Mg₃In₂Sn₃ (space group Immm) was studied in r²SCAN, where its bulk elastic modulus equals 48 GPa. Ba3As2S8 (space group P-3m1) was studied in r²SCAN+rVV10, where its Pugh ratio (K/G) equals 1.92, its longitudinal wave speed cL equals 4.06 km s⁻¹, its transverse sound velocity equals 2.25 km s⁻¹, its Debye sound velocity vD equals 2.51 km s⁻¹, its Debye temperature equals 251 K and its minimum lattice thermal conductivity equals 0.54 W/mK. Within r²SCAN, TiAu₄ (space group I4/m) (remark: The state that began with all its spins parallel has moments of quite other sizes, and lies 13 meV per spin above this order in r2SCAN, which is far less than in the model. So its spins don't follow the model, and none of these values can be relied on) is found to have a ⟨μ_spin(Ti)⟩ including induced moments of 0.54 μB. Within optB88-vdW, CdSbCl (space group P2₁/m) is found to have an E_f of -0.67 eV atom⁻¹. Within r²SCAN+rVV10, a TiSe₂ contact to monolayer ZrS₂ is found to have a work of separation without relaxation of 0.246 J/m2, an interface distance d of 3.32 Å, a WF of the contact of 5.515 eV and a change in vacuum level upon adsorption of the 2D material of 0.025 eV. Within HSEsol, C₄H₈N₁₀O₈ (space group P1̄) (pressurized to 4.5 GPa) (remark: doubtful) is found to have a CBM effective mass of 3.55 m₀. Within r²SCAN, Pd₈Mn (space group I4/mmm) (AFM, alternating (101) planes) is found to have a N(E) within ~0.4 eV of EF of 1.118 states/eV per atom and a largest local spin magnetic moment μ_spin of 4.124 μB. Within HSE06, C₁₃H₁₁Br₂N₂Sb (space group Cm) (pressurized to 8 GPa) (remark: doubtful: the cell isn't fully relaxed) is found to have a calculated lowest direct band-gap energy E_dir of 2.797 eV. Within r²SCAN, CaRh₃GaSn (space group P6̄m2) is found to have a Rh–Ga nearest-neighbor distance of 2.51 Å, a Rh–Sn nearest-neighbor distance of 2.60 Å and a Ca–Ga nearest-neighbor distance of 3.31 Å. monolayer PbI2 on As(0001) was studied in r²SCAN+rVV10 with HSE06 band edges (remark: this method failed a lab check: a barrier's change between two contacts, against spectra), where its p-type barrier height equals 2.40 eV. Within r²SCAN, Fe₂Ge₃ (space group R3̄c) is found to have a reflectance (λ = 450 nm) of 54 %, a reflectance (λ = 550 nm) of 53 %, a reflectance (λ = 633 nm) of 53 % and a reflectance (λ = 650 nm) of 52 %. Holes in CuP2 (space group P21/c) was studied in HSE06 + spin-orbit coupling, where its Seebeck coefficient (1e+18 cm⁻³ doping, 900 K) equals 724 μV K⁻¹, its Seebeck coefficient (1e+19 cm⁻³ doping, 900 K) equals 527 μV K⁻¹, its Seebeck coefficient (1e+20 cm⁻³ doping, 900 K) equals 330 μV K⁻¹ and its Seebeck coefficient (1e+21 cm⁻³ doping, 900 K) equals 142 μV K⁻¹.